hexagonal La-Rh-Pt-Sn compound La3RhPt2Sn3 (P-62m, #189) by DFT-r2SCAN => nearest neighbours (Rh–Sn) 2.80 Å, nearest neighbours (Pt–Sn) 2.96 Å, nearest neighbours (La–Pt) 3.11 Å